Crystal, Space group, System, Theory, Remark, Result
LaBiCu2O2Se2, P4mm, O vacancy (VO), r2SCAN with HSE06 band edges, further charges may be stable, ε(0/+2) − Ev 0.63 eV; Ec − ε(0/+2) 0.38 eV
YRhAl11, C2/m, -, DFT (r2SCAN), -, imaginary part of the dielectric constant due to interband transitions at 3 eV 17; imaginary part of the dielectric constant due to interband transitions at 5 eV 5.7
Tl3Cd2SbO6, C2/m, -, DFT (r2SCAN), -, Tl 6s electron count per atom (filled states) 1.6; mean energy of the filled thallium 6s states measured from the valence band edge -3.90 eV; Tl 6p electron count per atom (filled states) 0.8; mean energy of the filled thallium 6p states measured from the valence band edge -3.86 eV; Cd 4d electron count per atom (filled states) 9.9; mean energy of the filled cadmium 4d states measured from the valence band edge -6.99 eV
ScFeGe, P-62m, -, DFT (r2SCAN), -, Fermi-level DOS projected onto Sc 3d orbitals (per eV per Sc atom) 0.26; Fermi-level DOS projected onto Fe 3d orbitals (per eV per Fe atom) 0.33; Fermi-level DOS projected onto Ge 4s orbitals (per eV per Ge atom) 0.005; Fermi-level DOS projected onto Ge 4p orbitals (per eV per Ge atom) 0.077
CsFeMo2O8, P-3m1, -, r2SCAN+U, -, zz component of the Mo electric-field-gradient tensor in its principal axis system 2.38 ×10²¹ V/m²; (Vxx − Vyy)/Vzz at the Mo site 0.01; unsigned quadrupole coupling constant (QCC) of Mo 1.26 MHz; maximum molybdenum nuclear quadrupole resonance (NQR) frequency 0.379 MHz
Ti2IrAl5, C222, -, DFT-PBEsol, without LO-TO splitting, highest Γ-point phonon frequency 372 cm-1
SrCoF4, P2_1, -, r2SCAN+U, -, me* (DOS) 49 mₑ; CB effective density of states at 300 K 8.5e+21 cm⁻³; energy offset of the next same-spin conduction band 0.00 eV; hole DOS mass mdh 35 mₑ; VB effective density of states at 300 K 5.2e+21 cm⁻³; splitting between the top valence band and the next same-spin band 0.00 eV
Ga5Al3As8, R3m, R3m order with 38% unlike pairs, DFT (r2SCAN), -, E_f -0.52 eV atom⁻¹